## KSnF3 (potassium trifluorostannate(II)) (Pnma, No. 62)
DFT-r2SCAN results
unit cell volume (Z = 4): 381.2 Å³

## Cs2CN2 (C2/m, No. 12)
DFT-PBE results
cell volume (Z = 2): 252.4 Å³

## Y2GaAs (Cmcm, No. 63)
r2SCAN+rVV10 results
volume of the conventional unit cell (16 atoms): 388.5 Å³

## Rh2CoNiAl4 (R-3m, No. 166)
DFT-HSE06 results
unit-cell volume (hexagonal axes, 24 atoms): 297.1 Å³

## hexagonal gadolinia (P-3m1, No. 164)
DFT-r2SCAN results
unit cell volume (5 atoms): 70.92 Å³
volume per atom: 14.18 Å³

## Ni3MoAl2B4 (Cm)
SOGGA results
cell volume V: 193.7 Å³
number of formula units Z: 2
volume per atom: 9.685 Å³

## Cd3Y2In3 (P-6m2)
PET-OMat-S (machine-learned potential) results
cell volume V (8 atoms): 223.0 Å³

## AsTeCl (P63mc, No. 186)
r2SCAN+rVV10 results
conventional cell volume (Z = 2): 161.9 Å³

## tetragonal PbTiO3 (P4mm)
SCAN results
conventional cell volume (Z = 1): 65.58 Å³

## Cu2NF (P-4m2)
SevenNet-l3i5 (machine-learned potential) results
conventional cell volume (Z = 1): 48.08 Å³
volume per atom: 12.02 Å³

## BaNi2P2 (I4/mmm, No. 139)
AM05 results
unit cell volume: 176.8 Å³
number of atoms in the cell: 10

## PdAsS (P213, No. 198)
DFT-r2SCAN results
volume of the conventional unit cell: 215.3 Å³
number of atoms in the cell: 12